DFT results

With DFT (r2SCAN), we obtain for CaSO4 [P6422] a mean electron effective mass of 0.66 electron masses. Calculations on orthorhombic Er4HfAs2Se2S [#71] with r2SCAN+rVV10 yield a contrast of the reflectance between polarisations at 633 nm of 9 points and a redness a* less yellowness b* of 7.0. With DFT (r2SCAN), we obtain for tetragonal Mg-Zr compound MgZr4 [#87] a site moments (Zr) of 0.06 μB. Calculations on rhombohedral nickel cobalt telluride (NiCo3Te8) [#166] with r2SCAN+rVV10 yield a shear modulus of 14.4 GPa, a Young's modulus of 39.0 GPa, a Poisson ratio of 0.36, a density of 7.37 g/cm³, a hydrostatic bulk modulus of 42.3 GPa and a universal anisotropy index of 7.9.